Crystal; Symmetry; Case; Functional; Remark; Result
ZrHfAs2S2; Imm2; -; DFT-r2SCAN; -; DOS at the Fermi level 0.18 per eV per atom
ZnY2S4; Pnma; -; DFT-r2SCAN; -; "centre of the most intense infrared absorption band 214 1/cm; intensity of the strongest infrared line 690 km/mol; ΣI_IR 3477 km/mol; wavenumber of the highest-lying longitudinal polar phonon 377 1/cm"
SnAl2O4; Ama2; at 300 K; DFT-r2SCAN; -; "lattice contribution to the thermal conductivity parallel to a 5.3 W m-1 K-1; κ_L along b 5.4 W m-1 K-1; lattice thermal conductivity along the c axis 5.4 W m-1 K-1"
MnCdO2Cl; P2_1/m; -; r2SCAN+U; -; "average partial charge on cadmium by Bader partitioning 1.30 e; average partial charge on manganese by Bader partitioning 1.79 e; average partial charge on oxygen by Bader partitioning -1.20 e; average partial charge on chlorine by Bader partitioning -0.68 e"
ZnCa2; I4/mcm; -; DFT-r2SCAN; -; "real permittivity ε′ at 633 nm -12; dielectric loss factor ε″ at 633 nm wavelength 4.4"
ScZrRuIr; F-43m; -; DFT-r2SCAN; -; "N(E_F) including spin-orbit coupling 0.21 per eV per atom; cohesive energy including spin-orbit coupling 6.44 eV/atom"
Pd2Ga3; P-3m1; -; DFT-HSE06; -; min. optical phonon freq. at Γ (imag. as negative) 96.84 1/cm
Th2CeCa3P6; C2/m; -; r2SCAN+rVV10; -; "hole effective mass along the b axis 0.89 m_e; hole effective mass along a 0.89 m_e; hole effective mass perpendicular to the ab plane 1.1 m_e"
fcc Cu(100) on a spinel ZnAl2S4(100) substrate; -; -; r2SCAN+rVV10; -; "closest atomic contact across the interface 2.24 angstrom; interfacial dipole energy -0.691 eV"
gamma-In2Se3; P61; at 600 K; r2SCAN+rVV10; -; "lattice contribution to the thermal conductivity parallel to a 0.70 W m-1 K-1; κ_L along b 0.70 W m-1 K-1; lattice thermal conductivity along the c axis 0.70 W m-1 K-1"
BiHg2La; Fm-3m; gap: HSE06, wavelength: 248, period: 100, width: 30, height: 150; PBEsol, with independent particles; -; "n_film(248 nm) 1.02; extinction coefficient κ of the film at a wavelength of 248 nm 2.44"
α-Al2O3; R-3c; chlorine atom occupying an oxygen lattice site complexed with a carbon atom occupying an aluminum lattice site (Cl_O–C_Al); DFT-HSE06; "C_Al–Cl_O(-4) can rearrange into a lower defect; C_Al–Cl_O(-4) has rearranged away from the named sites; C_Al–Cl_O(-4) may not be converged; C_Al–Cl_O can rearrange into a lower defect; shallow levels aren't counted"; min. stable charge state -4 e
BiTeS; C2/m; -2% biaxial strain in the (001) plane; DFT-PBEsol; -; computed VBM–CBM gap 0.00 eV
LuGa3SiGe3O14; C2/m; -; DFT-PBEsol; -; "average electronic part of the relative permittivity 4.747; direction-averaged n(0) 2.179"
K3P11; Pbcn; -; r2SCAN+rVV10; -; "energy above hull (E_hull) 0.0 meV per atom; cohesive energy 3.36 eV/atom; density ρ 2.05 g/cm3"
GaCuPt; P3m1; -; DFT-r2SCAN; -; "occupation n_5d per Pt atom 9.0; barycentre of the filled part of the Pt 5d band referenced to the Fermi energy -3.85 eV; occupation n_3d per Cu atom 9.7; barycentre of the filled part of the Cu 3d band referenced to the Fermi energy -3.14 eV; occupation n_4s per Ga atom 1.2; barycentre of the filled part of the Ga 4s band referenced to the Fermi energy -7.50 eV"